Ba3Al2HfO8 (Cm) | GGA-PBEsol | volume of the unit cell (Z = 2): 369.1 Å³ | volume per atom: 13.18 Å³
Sr4Mg4Si3Ge (Pm) | GGA-PBEsol | conventional cell volume (12 atoms): 297.1 Å³